Calculated properties

monoclinic O₉Se₃Te in Cc, no. 9, conduction electrons by r²SCAN + spin-orbit coupling -> Seebeck coefficient S at T = 600 K and doping concentration 1e+18 cm⁻³ -694 uV/K, Seebeck coefficient S at T = 600 K and doping concentration 1e+19 cm⁻³ -496 uV/K, Seebeck coefficient S at T = 600 K and doping concentration 1e+20 cm⁻³ -298 uV/K, Seebeck coefficient S at T = 600 K and doping concentration 1e+21 cm⁻³ -104 uV/K
AuAg3 in I4/mmm, -3% biaxial strain in the (001) plane, other dimensions held by MACE-MPA-0 (machine-learned potential) -> min. optical phonon freq. at Γ (imag. as negative) 96.62 1/cm
monoclinic Ca₂O₆ScV in P2₁/c, no. 14 by r2SCAN meta-GGA -> RMS atomic displacement (V, a axis, 298 K) 0.071 Å, u_rms(V) along b at 298 K 0.072 Å, r.m.s. amplitude of thermal vibration of V along the c-axis at T = 298 K 0.070 Å, RMS atomic displacement (O, a axis, 298 K) 0.080 Å, u_rms(O) along b at 298 K 0.081 Å, r.m.s. amplitude of thermal vibration of O along the c-axis at T = 298 K 0.081 Å
tetragonal Bi₅La₄Y in I4/m, no. 87 by r²SCAN+rVV10 -> ωp 1.24 eV, rms band velocity at the Fermi level 4.77 ×10⁵ m/s, ρ0 × λ 158 ×10⁻¹⁶ Ω m², lowest Drude plasma frequency 1.22 eV, largest principal plasma frequency 1.24 eV, product of bulk resistivity and mean free path (ρ0λ) along the optimal axis 157 ×10⁻¹⁶ Ω m²